Computed values

formula; space group; method; result
V2O; P-3m1, trigonal; r2SCAN; "ρ 6.249 g cm⁻³; mean NN distance 2.077 Å; lattice parameter a 2.678 Å; cell length c 5.043 Å; avg. NN distance at the V site (3 neighbors) 2.077 Å"
Mg4ZnCd3Hg4; P-43m, cubic; PBEsol; softest optical mode frequency at q = 0 (negative if unstable) 24.03 cm-1
Mg6Se5S; C2/m, monoclinic; r2SCAN; "lattice thermal conductivity along the a axis at 300 K from the Boltzmann transport equation with r2SCAN 5.30 W/m·K; lattice thermal cond. κ_latt ∥ b (T = 300 K, r2SCAN, Boltzmann eq.) 4.15 W/m·K; lattice thermal conductivity along [001] at 300 K obtained by solving the BTE with r2SCAN force constants 5.11 W/m·K; mean free path above which phonons carry half of the heat at 300 K (Boltzmann transport, r²SCAN) 42.2 nm; isotopically pure average lattice thermal conductivity at 300 K (r2SCAN, BTE) 4.86 W/m·K; Γ_4ph/Γ_total of heat-carrying phonons at 300 K (r2SCAN, BTE) 10.8 %"
In0.3125Ga0.6875P–Al0.3125Ga0.6875As heterointerface, (110) orientation, at the in-plane lattice constant of GaAs; -; HSE06 with spin–orbit coupling; "conduction band offset of Al0.3125Ga0.6875As with respect to In0.3125Ga0.6875P 0.052 eV; valence band offset of In0.3125Ga0.6875P with respect to Al0.3125Ga0.6875As -0.257 eV; calculated bandgap of In0.3125Ga0.6875P 1.924 eV; calculated bandgap of Al0.3125Ga0.6875As 1.719 eV"
film of rhombohedral RhF3(01-12) on tetragonal CdAs2(100), coincidence cell 2; -; r2SCAN+rVV10; "ideal work of separation 1.68 J/m²; d_min (film–substrate) 2.24 Å; interface dipole potential step ΔV 3.71 eV"
Y2Ni2Al; Immm, orthorhombic; r2SCAN; V/N 18.7 A^3/atom
Tl3Zn2CrF9; C2/m, monoclinic; r2SCAN+U; "electron effective mass for density of states calculations 1.2 m_e; electron effective density of states (Nc) at 300 K 3.2e+19 cm⁻³; separation between the lowest conduction band and the next one of the same spin 0.87 eV; spin splitting between the conduction band edges 0.15 eV; m_h* 5.5 m_e; valence-band density-of-states effective mass 3.8 m_e"
Cu2MgSiSe2S2; C2, monoclinic; r2SCAN; elastic constant C46 0.8 GPa